First-principles data

[r²SCAN+rVV10] Ba4Gd2Cd3S10 (Cmc21): cell volume (Z = 4) = 1992 Å³
[HSE06] BiSbClF7 (P-1): conventional cell volume (Z = 2) = 348.0 Å³
[B3LYP] YNi2B2C (I4/mmm): unit cell volume (Z = 2) = 131.8 Å³
[HSE06] Rh4Ta3V (I4/mmm): cell volume = 240.1 Å³, number of formula units Z = 2
[WC] paraelectric LiNbO3 (R-3c): conventional cell volume (hexagonal axes, Z = 6) = 320.9 Å³, volume per atom = 10.70 Å³
[r²SCANh] tetragonal zinc orthotitanate: unit cell volume = 299.6 Å³, number of atoms in the cell = 28
[PBEsol] AgGaGeS4 (I-4): unit-cell volume = 306.9 Å³, number of formula units Z = 2
[PBEsol] copper diselenide (Pa-3): unit cell volume (Z = 4) = 222.0 Å³
[r2SCAN] BaRb2S2 (P-3m1): volume of the conventional unit cell (5 atoms) = 177.7 Å³
[PBEsol] gallium monoxide (Immm): unit cell volume (8 atoms) = 107.4 Å³, volume per atom = 13.42 Å³
[MACE-MPA-0 (machine-learned potential)] Ta4NbW3Ir2 (Amm2): unit-cell volume = 333.5 Å³, number of atoms in the cell = 20
[MACE-MPA-0 (machine-learned potential)] LuGa3Al2P6 (P3m1): unit-cell volume (12 atoms) = 264.5 Å³
[PET-MAD-S 1.6 (machine-learned potential)] ClCs3F5Rh (Cm): unit cell volume (20 atoms) = 533.9 Å³
[r2SCAN] Heusler InPt2Sc: cell volume V = 280.6 Å³, number of atoms in the cell = 16
[PBEsol] AgAuSr (P-1): cell volume V = 144.3 Å³, number of formula units Z = 2, volume per atom = 24.06 Å³
[r2SCAN] Hf3Rh4Si4 (Immm): cell volume = 337.5 Å³, number of atoms in the cell = 22
[SevenNet-l3i5 (machine-learned potential)] Al2MnRu3 (P4/mmm) (remark: not the ground state): volume of the conventional unit cell (6 atoms) = 80.34 Å³
[r²SCAN+rVV10] Nb2Ni3P4 (C2/m): cell volume V (18 atoms) = 249.5 Å³
[SevenNet-0 (machine-learned potential)] Au5Sn (R32) (remark: doubtful: it relaxed to a cell whose proportions differ from the given one's by over 8%): volume of the unit cell (hexagonal axes, Z = 3) = 345.9 Å³, volume per atom = 19.22 Å³
[r2SCAN] Cu4GaO24Ru4Ti3 (Immm): unit-cell volume = 732.2 Å³, number of atoms in the cell = 72
[r2SCAN] Cl5KSn2 (I4/mcm): cell volume V = 905.9 Å³, number of atoms in the cell = 32, volume per atom = 28.31 Å³
[PBE] Cs3KAg2Bi2 (Pm): cell volume V = 351.7 Å³, number of formula units Z = 1
[PBE] indium nitride: cell volume V (Z = 2) = 65.29 Å³, volume per atom = 16.32 Å³
[r2SCAN] Al3Mn (P-1): volume of the unit cell (16 atoms) = 240.8 Å³